First-principles data

Q: What does r2SCAN+rVV10 give for monoclinic Ga$_{2}$Te$_{2}$S (Cc) (temp. 300 K)?
A: The lattice thermal conductivity (a) is 1.9 W/(m K), the lattice thermal conductivity (b) is 1.7 W/(m K) and the lattice thermal conductivity (c) is 2.6 W/(m K).